DFT results

rhombohedral AlCaNi2 (R-3m, #166) was studied in PET-OMat-S (machine-learned potential), where its volume of the conventional unit cell (hexagonal axes, Z = 3) equals 218.4 Å³ and its volume per atom equals 18.20 Å³. rhombohedral IrRhTi6 (R-3, #148) was studied in PBE, where its cell volume (hexagonal axes) equals 379.7 Å³ and its number of formula units Z equals 3. rhombohedral S4Sn3Sr (R3, #146) was studied in r2SCAN+rVV10, where its volume of the conventional unit cell (hexagonal axes, 24 atoms) equals 633.8 Å³ and its volume per atom equals 26.41 Å³. Within r2SCAN, monoclinic CuLa2O12Se4 (P2_1/c, #14) is found to have a cell volume V of 599.3 Å³ and a number of formula units Z of 2. Within r2SCAN, AgTeO4 (Cccm) is found to have a cell volume (24 atoms) of 348.7 Å³ and a volume per atom of 14.53 Å³. Within HSE06, rhombohedral Al3In4N7 (R3m, #160) is found to have a unit-cell volume (hexagonal axes) of 446.9 Å³ and a number of formula units Z of 3. Within r2SCAN+rVV10, Se5S (C2) is found to have a volume of the conventional unit cell (Z = 6) of 954.0 Å³. monoclinic As4BIn5PSb (Pm, #6) was studied in PET-OMat-S (machine-learned potential), where its cell volume equals 325.7 Å³ and its number of atoms in the cell equals 12. rhombohedral Ca6Ge2LiNiO12 (R32, #155) was studied in r2SCAN, where its unit-cell volume (hexagonal axes) equals 759.7 Å³ and its number of atoms in the cell equals 66. Within PBEsol, monoclinic GeN8Sn5 (Pm, #6) is found to have a unit cell volume of 218.6 Å³ and a number of formula units Z of 1. ZrSe3 (Cmcm) was studied in rev-vdW-DF2, where its volume of the unit cell (16 atoms) equals 385.7 Å³. ZnAlGaSe2S2 (P222) was studied in LDA, where its unit-cell volume (Z = 2) equals 298.6 Å³. Within PET-OMat-S (machine-learned potential), orthorhombic N2OSi2 (Cmc2_1, #36) is found to have a conventional cell volume of 243.2 Å³ and a number of atoms in the cell of 20. Within r2SCAN+rVV10, tetragonal Ag2GeMn4Te3 (P-4m2, #115) is found to have a cell volume V of 247.2 Å³ and a number of formula units Z of 1. SiGe (Ama2) was studied in MACE-MPA-0 (machine-learned potential), where its volume of the conventional unit cell (16 atoms) equals 347.6 Å³. Within PBE, CsNaSe (P4/nmm) is found to have a unit cell volume of 208.2 Å³, a number of formula units Z of 2 and a volume per atom of 34.69 Å³.